formula; space group; theory; result
Ge2Si3C2; R3m; GFN1-xTB (tight binding); "volume of the unit cell (hexagonal axes) 689.9 Å³; number of atoms in the cell 42; volume per atom 16.43 Å³"
InY3Mg2; P-3m1; r2SCAN; "unit cell volume 162.3 Å³; number of formula units Z 1; volume per atom 27.05 Å³"
NbAs; P63/mmc; PBE; volume of the unit cell (Z = 2) 72.00 Å³
GaCsS3; P2_1/c; r2SCAN+rVV10; volume of the unit cell (20 atoms) 565.2 Å³